Computed values

C22H26N4O4 (space group P-1) | r²SCAN+rVV10 | energy above the hull (EAH): 156 meV/atom | cohesion energy: 4.87 eV per atom | mass per unit volume: 1.40 g/cm^3
Mg2CdZnS4 (space group I-42m) | r²SCAN | Bader volume averaged over Mg sites: 6.3 Å³ | Bader volume averaged over Cd sites: 20.4 Å³ | Bader volume averaged over Zn sites: 13.4 Å³ | Bader volume averaged over S sites: 33.3 Å³
Ti3BrCl7 (space group P1) | HSE | maximum absolute local magnetic moment on Ti (atomic-sphere integration): 1.30 μ_B
CuAsSe2 (space group Pna21) | r²SCAN | size of the As NMR quadrupolar coupling C_Q: 101 MHz | highest nuclear quadrupole resonance frequency of arsenic: 53.0 MHz
lanthanum silver tin germanide (LaAg2SnGe) (space group I4mm) | r²SCAN | partial DOS of Ge 4p states at E_F per eV and Ge atom: 0.21
Fe3Co4Pt3 intermetallic (space group P3m1) | GGA-PBEsol | enthalpy of formation: 0.07 eV per atom
Cu2CdGeTe4 (space group I-42m), neutral Cd monovacancy (V_Cd), Cd-rich | r²SCAN+rVV10 | energy of formation with atoms fixed at their unrelaxed positions: 1.67 eV | variation of the total magnetic moment: 0.0 μ_B
Mn2Fe intermetallic (space group Cmcm) | r²SCAN | mass per unit volume: 6.77 g/cm^3
hafnium zirconium oxide (HfZr3O) (space group Pm-3m) | r²SCAN | EFG tensor eigenvalue V_zz for Hf: 0.00 ×10²¹ V/m² | EFG tensor eigenvalue V_zz for Zr: 0.58 ×10²¹ V/m² | (V_xx − V_yy)/V_zz at the Zr site: 0.00 | size of the Zr NMR quadrupolar coupling C_Q: 2.49 MHz | highest nuclear quadrupole resonance frequency of zirconium: 0.746 MHz | EFG tensor eigenvalue V_zz for O: 0.00 ×10²¹ V/m²
sodium americium sulfide (NaAmS2) (space group R-3m) | r²SCAN | mean atoms-in-molecules (AIM) charge on Na: 0.87 e | mean atoms-in-molecules (AIM) charge on Am: 1.74 e | mean atoms-in-molecules (AIM) charge on S: -1.30 e
Ce3CdAlS7 (space group P63), at 600 K | r²SCAN | lattice heat conductivity: 0.79 W/(m K) | κ_L (isotopically pure): 0.80 W/(m K) | lattice thermal conductivity at a grain size of 100 nm: 0.70 W/(m K) | lattice thermal diffusivity (D_lat): 0.45 mm²/s | volumetric specific heat at constant volume: 1.76 MJ/(m³ K) | heat-capacity-weighted relative anharmonic linewidth (% of phonon frequency): 7.0
CdGa4As4S (space group R3m), C-on-As substitution (C_As), site 3a at 0 0 0.25, in the growth that favours it most | r²SCAN with HSE06 band edges | E_form at the VBM (q = 0): 1.99 eV | E_form at the VBM (q = -1): 2.03 eV